First-principles data

tetragonal MnCoAl5 [P4/mmm, No. 123] by DFT-r2SCAN (remark: the magnetic order is undecided) => magnetization M 0.50 μB/atom
monoclinic Mn3FeP4 [Pm, No. 6] by DFT-r2SCAN => theoretical E_gap 0.00 eV
monoclinic KCeSiS4 [P21, No. 4] by r2SCAN+rVV10 shifted to the HSE06 gap => refractive index n (λ → ∞) 2.00, ε∞ 4.00, index of refraction n for 589 nm light 2.04, double refraction at long wavelengths 0.069, 589 nm birefringence 0.078, Abbe number (νd) 33
Mg2SnSiN4 [I-42m] by G₀W₀@r2SCAN (remark: or more) => mh* (G0W0, heaviest direction) 50 m_e